HSE06 with spin-orbit coupling run on bismuth tin telluride Bi2Sn2Te5 in P-3m1, trigonal finished: HSE06 energy gap without minus with spin-orbit interaction = 0.70 eV
HSE06 with spin-orbit coupling run on aluminum bismuth arsenide Al8BiAs7 in F-43m, cubic finished: HSE06 energy gap without minus with spin-orbit interaction = 0.35 eV